r2SCAN+rVV10 predicts that SrTl(110) [Pm-3m] on a ScPtSb(110) [F-43m] substrate has a shortest interatomic distance across the interface of 2.88 Å and an interface dipole Δ of -0.98 eV.